Calculated properties

Q: What does vdW-DF-C09 give for cubic PtHfSi [#216]?
A: The lowest optical phonon at the zone centre (negative if imaginary) is 186.7 cm⁻¹.

Task: estimate the GGA-PBEsol result for hcp rhenium [#194] (biaxial ε∥ = -2.4%, (0001) plane).
Answer: lowest optical phonon at the zone centre (negative if imaginary) 112.9 cm⁻¹, resistivity from phonons at 300 K (in the basal plane) 11.28 μΩ cm, resistivity from phonons at 300 K (along c) 7.979 μΩ cm, electron-phonon coupling constant λ 0.656 and electrons' mean free path at 300 K 6.540 nm
Experimentally, unstrained Re (P63/mmc) has a resistivity of 17.5 μΩ cm (single crystal, in the basal plane, 275 K) and an electron–phonon coupling constant of 0.46 (by McMillan's formula). Experimentally, unstrained Re (hcp, P63/mmc) has a resistivity of 17.63 μΩ cm (single crystal, along c, 300 K).

Q: What does PET-MAD-S 1.6+D3(BJ) (machine-learned potential) give for GaAlP2 [P3m1]?
A: The lowest optical phonon at the zone centre (negative if imaginary) is 95.85 cm⁻¹, the mean lattice thermal conductivity at 300 K is 58.83 W/(m K), the lattice thermal conductivity across the c axis at 300 K is 63.55 W/(m K), the lattice thermal conductivity along the c axis at 300 K is 49.39 W/(m K) and the mean lattice thermal conductivity at 300 K with a single isotope of each element is 60.26 W/(m K).

Task: estimate the PET-OMAD-S (machine-learned potential) result for K2NiF4-type ZrBa2S4 (+1% (001) biaxial strain, out-of-plane dimension fixed).
Answer: lowest optical phonon at the zone centre (negative if imaginary) 35.12 cm⁻¹

Q: What does PET-MAD-S 1.6 (machine-learned potential) give for NbMo2 [I4/mmm]?
A: The lowest optical phonon at the zone centre (negative if imaginary) is 161.3 cm⁻¹.

Task: estimate the GGA-PBEsol result for hexagonal Sn2Cu3Ni3 [#187].
Answer: lowest optical phonon at the zone centre (negative if imaginary) 92.44 cm⁻¹, resistivity from phonons at 300 K (in the basal plane) 14.35 μΩ cm, resistivity from phonons at 300 K (along c) 6.804 μΩ cm, electron-phonon coupling constant λ 0.217 and electrons' mean free path at 300 K 10.82 nm

Q: What does PET-MAD-S 1.6 (machine-learned potential) give for InAuPtSn [P3m1]?
A: The lowest optical phonon at the zone centre (negative if imaginary) is 68.11 cm⁻¹.

Task: estimate the GGA-PBEsol result for TaMoN2 [P-6m2].
Answer: lowest optical phonon at the zone centre (negative if imaginary) 117.7 cm⁻¹

Q: What does GGA-PBEsol give for W2GeSi3 [P4mm]?
A: The lowest optical phonon at the zone centre (negative if imaginary) is 131.8 cm⁻¹, the resistivity from phonons at 300 K (in the basal plane) is 15.69 μΩ cm, the resistivity from phonons at 300 K (along c) is 10.09 μΩ cm, the electron-phonon coupling constant λ is 0.099 and the electrons' mean free path at 300 K is 35.53 nm.

Task: estimate the GGA-PBE result for hexagonal Nb2BP [#194].
Answer: lowest optical phonon at the zone centre (negative if imaginary) 132.4 cm⁻¹

Task: estimate the PET-OMat-S (machine-learned potential) result for tetragonal HfNbCN [#123].
Answer: lowest optical phonon at the zone centre (negative if imaginary) 158.4 cm⁻¹

Q: What does MACE-MPA-0 (machine-learned potential) give for A15 CoV3?
A: The lowest optical phonon at the zone centre (negative if imaginary) is 73.37 cm⁻¹.

Task: estimate the MACE-MPA-0 (machine-learned potential) result for rhombohedral HfSiC2 [#160].
Answer: lowest optical phonon at the zone centre (negative if imaginary) 65.95 cm⁻¹

Task: estimate the GGA-PBEsol result for tetragonal ZnBeS2 [#115].
Answer: lowest optical phonon at the zone centre (negative if imaginary) 142.4 cm⁻¹, mean electronic relative permittivity 5.737, mean lattice thermal conductivity at 300 K 29.91 W/(m K), lattice thermal conductivity across the c axis at 300 K 33.30 W/(m K), lattice thermal conductivity along the c axis at 300 K 23.13 W/(m K) and mean lattice thermal conductivity at 300 K with a single isotope of each element 33.27 W/(m K)

Task: estimate the GGA-PBEsol result for rhombohedral ScInN2 [#160].
Answer: lowest optical phonon at the zone centre (negative if imaginary) 106.1 cm⁻¹, mean electronic relative permittivity 7.082 and long-wavelength refractive index (mean over directions) 2.661

Task: estimate the GGA-PBEsol result for rock-salt NaF [Fm-3m] (+1% uniaxial strain along [111]).
Answer: lowest optical phonon at the zone centre (negative if imaginary) 239.3 cm⁻¹